Computed values

- BaCu6Si2 in P4/mmm: r2SCAN meta-GGA computed energy gap 0.0 eV